Computed values

Y₃Mn₂Sn₇ [Cmmm, orthorhombic]
functional: r2SCAN meta-GGA
Y 4d orbital occupancy per atom: 2.1
Y 4d-band center vs. EF (occupied states): -2.38 eV
Mn 3d orbital occupancy per atom: 5.8
Mn 3d-band center vs. EF (occupied states): -2.87 eV
Sn 5s orbital occupancy per atom: 1.5
Sn 5s-band center vs. EF (occupied states): -7.58 eV

Ti₄CrMnInAl [R3m, rhombohedral]
functional: PBEsol+DMFT at 600 K with a fixed double counting, paramagnetic
DMFT gap in the paramagnetic phase: 0.0 eV
instantaneous local moment (DFT+DMFT): 3.09 Bohr magnetons
long-time local moment from DMFT: 2.35 Bohr magnetons

GaVO₄(011) surface [Cmcm, orthorhombic], outermost layer 3 O, subsurface O, from the bulk band edges
functional: HSE06 hybrid DFT
surface electron affinity: 4.71 eV

HgIr₂S₄ [Fd3̄m, cubic]
functional: r2SCAN meta-GGA
sulfur electric field gradient (Vzz): 1.06 ×10²¹ V/m²
sulfur electric field gradient (EFG) asymmetry parameter: 0.00
unsigned quadrupole coupling constant (QCC) of S: 1.77 MHz
highest NQR transition frequency for S: 0.885 MHz